When substitutional silver on the yttrium site (Ag$_\text{Y}$) in thortveitite-type YPS (25% Ag substitution) is calculated with r2SCAN+D3(BJ)-ATM, the cell spin magnetic moment is 2 Bohr magnetons and the maximum site-projected spin moment is 0.796 Bohr magnetons.
When neutral interstitial lithium (Li$_\text{i}$) in CaMg$_{6}$ZnO$_{8}$ in P4/mmm (calculated in a cell of 32 atoms) is calculated with DD-RSH-CAM (remark: doubtful), the cell spin magnetic moment is 0.500 Bohr magnetons and the maximum site-projected spin moment is 0.181 Bohr magnetons.
We ran HSE06 on substitutional manganese on the cadmium site (Mn$_\text{Cd}$) in rock-salt cadmium(II) selenide (1 out of 16) and found that its cell spin magnetic moment is 4.947 Bohr magnetons and its maximum site-projected spin moment is 4.462 Bohr magnetons.
When a neutral rhodium monovacancy (V$_\text{Rh}$) in AgRhGeS$_{4}$ in Imma (calculated in a cell of 28 atoms) is calculated with r2SCAN+rVV10 (remark: doubtful: the moment doesn't fit the electron count, so bands are partly filled on this k-mesh), the cell spin magnetic moment is 2.234 Bohr magnetons and the maximum site-projected spin moment is 0.227 Bohr magnetons.
We ran r2SCAN on substitutional gallium on the cadmium site (Ga$_\text{Cd}$) (site 3 of 4) in Cd$_{4}$Zn$_{2}$SeTe$_{5}$ in P1 (1 out of 8) (remark: doubtful: the moment doesn't fit the electron count, so bands are partly filled on this k-mesh) and found that its cell spin magnetic moment is 0.667 Bohr magnetons and its maximum site-projected spin moment is 0.162 Bohr magnetons.
We ran HSE06+SOC on a neutral aluminum monovacancy (V$_\text{Al}$) in Na$_{3}$AlAs$_{2}$ in Ibam (calculated in a cell of 48 atoms) and found that its cell spin magnetic moment is 2.96 Bohr magnetons, its maximum site-projected spin moment is 0.303 Bohr magnetons and its maximum magnitude of the site-projected orbital moment is 0.003 Bohr magnetons.
We ran r2SCAN+rVV10 on a neutral platinum monovacancy (v$_\text{Pt}$) (site 1 of 2) in MoVPt$_{2}$Se$_{8}$ in P2 (calculated in a cell of 24 atoms) and found that its cell spin magnetic moment is 0.004 Bohr magnetons and its maximum site-projected spin moment is 0.478 Bohr magnetons.
We ran PBEsol on substitutional bismuth on the germanium site (Bi$_\text{Ge}$) in ZnAl$_{2}$GeN$_{4}$ in I$\bar{4}$2m (1 out of 5) and found that its cell spin magnetic moment is 0.926 Bohr magnetons and its maximum site-projected spin moment is 0.154 Bohr magnetons.
When substitutional tin on the tantalum site (Sn$_\text{Ta}$) in ditantalum pentoxide in Cmmm (1 out of 8) is calculated with revTPSS (remark: doubtful), the cell spin magnetic moment is 0.000 Bohr magnetons and the maximum site-projected spin moment is 0.000 Bohr magnetons.
When Ta substituting for In in wurtzite InAs in P63mc (1 in 18) is calculated with PBEsol+SOC (remark: doubtful: the moment doesn't fit the electron count, so bands are partly filled on this k-mesh), the cell spin magnetic moment is 1.681 Bohr magnetons, the maximum site-projected spin moment is 0.812 Bohr magnetons and the maximum magnitude of the site-projected orbital moment is 0.181 Bohr magnetons.
We ran LDA on substitutional hafnium on the yttrium site (Hf$_\text{Y}$) (next to 1 Cl) in Y$_{2}$I$_{2}$Cl in C2/m (1 out of 12) and found that its cell spin magnetic moment is 1 Bohr magnetons and its maximum site-projected spin moment is 0.556 Bohr magnetons.
When substitutional ruthenium on the zirconium site (Ru$_\text{Zr}$) in zirconium(IV) oxide in P4$_{2}$/nmc (1 out of 16) is calculated with r2SCAN+D3(BJ)-ATM, the cell spin magnetic moment is 2 Bohr magnetons and the maximum site-projected spin moment is 1.262 Bohr magnetons.
When substitutional cadmium on the indium site (Cd$_\text{In}$) (site 4 of 4) in In$_{2}$BAs$_{3}$ in P3m1 (1 out of 16) is calculated with r2SCAN+rVV10 (remark: doubtful: the moment doesn't fit the electron count, so bands are partly filled on this k-mesh), the cell spin magnetic moment is 0.564 Bohr magnetons and the maximum site-projected spin moment is 0.058 Bohr magnetons.
We ran r2SCAN+rVV10 on Fe substituting for Si in SiO2 in I-42d (6.25% Fe) and found that its cell spin magnetic moment is 4 Bohr magnetons and its maximum site-projected spin moment is 3.088 Bohr magnetons.
We ran HSE06 on a neutral phosphorus monovacancy (V$_\text{P}$) in B$_{6}$PAs$_{3}$Sb$_{2}$ in P3m1 (calculated in a cell of 48 atoms) and found that its cell spin magnetic moment is 1 Bohr magnetons.
We ran SCAN+rVV10 on O substituting for N in Ca2BeN2 in I4/mmm (1 in 10) (remark: doubtful: the moment doesn't fit the electron count, so bands are partly filled on this k-mesh) and found that its cell spin magnetic moment is 0.629 Bohr magnetons and its maximum site-projected spin moment is 0.015 Bohr magnetons.
When substitutional gallium on the mercury site (Ga$_\text{Hg}$) (5-fold site) in mercuric tellurite in P$\bar{1}$ (1 out of 8) is calculated with r2SCAN, the cell spin magnetic moment is 1 Bohr magnetons and the maximum site-projected spin moment is 0.142 Bohr magnetons.
We ran PBEsol on substitutional tin on the niobium site (Sn$_\text{Nb}$) in Ba$_{3}$SrNb$_{2}$O$_{9}$ in P$\bar{3}$m1 (1 out of 4) and found that its cell spin magnetic moment is 0.922 Bohr magnetons and its maximum site-projected spin moment is 0.268 Bohr magnetons.
When substitutional phosphorus on the iron site (P$_\text{Fe}$) in rhombohedral bismuth iron oxide (1 out of 6) is calculated with r2SCAN+rVV10, the cell spin magnetic moment is 3.02 Bohr magnetons and the maximum site-projected spin moment is 3.892 Bohr magnetons.
When neutral interstitial fluorine (F$_\text{i}$) in Ba$_{4}$P$_{2}$S in I4$_{1}$/amd (calculated in a cell of 28 atoms) is calculated with MVS, the cell spin magnetic moment is 0.972 Bohr magnetons.
When Au substituting for Ga in delafossite CuGaO2 in R-3m (14.3% Au) is calculated with PBEsol, the cell spin magnetic moment is 2 Bohr magnetons and the maximum site-projected spin moment is 0.731 Bohr magnetons.
When a neutral Fe interstitial in FeCl4 in Cmmm (30-atom cell) is calculated with rVV10 (remark: doubtful: the moment doesn't fit the electron count, so bands are partly filled on this k-mesh), the cell spin magnetic moment is 1.004 Bohr magnetons and the maximum site-projected spin moment is 1.674 Bohr magnetons.
We ran r2SCAN+rVV10 on substitutional indium on the strontium site (In$_\text{Sr}$) in tetragonal strontium hafnium oxide (1 out of 8) and found that its cell spin magnetic moment is 1 Bohr magnetons and its maximum site-projected spin moment is 0.311 Bohr magnetons.
When substitutional titanium on the lanthanum site (Ti$_\text{La}$) (next to 3 H) in La$_{2}$Se$_{2}$HF in P$\bar{6}$m2 (1 out of 8) is calculated with mTASK, the cell spin magnetic moment is 1 Bohr magnetons and the maximum site-projected spin moment is 1.077 Bohr magnetons.
We ran r2SCAN on Sb substituting for S (next to 3 In and 1 Mg) in MgMnIn4S8 in R3m (1 in 16) (remark: not the ground state; doubtful) and found that its cell spin magnetic moment is 9.082 Bohr magnetons.
When N substituting for C (site 3 of 8) in Ti3Si5C8 in Pm (1 in 16) is calculated with r2SCAN, the cell spin magnetic moment is 1 Bohr magnetons and the maximum site-projected spin moment is 0.122 Bohr magnetons.
We ran PBEsol on substitutional sodium on the strontium site (Na$_\text{Sr}$) in scheelite-type strontium molybdate(VI) (1 out of 8) (remark: doubtful: the moment doesn't fit the electron count, so bands are partly filled on this k-mesh) and found that its cell spin magnetic moment is 0.562 Bohr magnetons and its maximum site-projected spin moment is 0.032 Bohr magnetons.
When a neutral F interstitial in CuGaSiO4 in I212121 (28-atom cell) is calculated with MS-PBEl, the cell spin magnetic moment is 1 Bohr magnetons and the maximum site-projected spin moment is 0.365 Bohr magnetons.
When a neutral N interstitial in In2Ga2AlN5 in Cm (30-atom cell) is calculated with r2SCAN, the cell spin magnetic moment is 1.074 Bohr magnetons and the maximum site-projected spin moment is 0.291 Bohr magnetons.
When a neutral phosphorus monovacancy (V$_\text{P}$) in Li$_{2}$BaCaP$_{2}$ in P$\bar{3}$m1 (calculated in a cell of 54 atoms) is calculated with DD-r2SCANH (remark: doubtful), the cell spin magnetic moment is 1 Bohr magnetons.
When a neutral germanium monovacancy (V$_\text{Ge}$) in MgY$_{2}$GeO$_{6}$ in R$\bar{3}$ (calculated in a cell of 40 atoms) is calculated with PBEsol, the cell spin magnetic moment is 4 Bohr magnetons and the maximum site-projected spin moment is 0.410 Bohr magnetons.
We ran AM05 on substitutional tantalum on the hafnium site (Ta$_\text{Hf}$) (site 1 of 2) in Sr$_{3}$CaHf$_{4}$O$_{12}$ in Pm (1 out of 8) (remark: doubtful: the moment doesn't fit the electron count, so bands are partly filled on this k-mesh) and found that its cell spin magnetic moment is 0.704 Bohr magnetons and its maximum site-projected spin moment is 0.353 Bohr magnetons.